DFT results

Task: estimate the r2SCAN+rVV10 result for the Ba3NbOP3(001) surface (Pnma, #62) (outermost layer Ba3P, subsurface 2 P).
Answer: surface energy 0.4 J/m2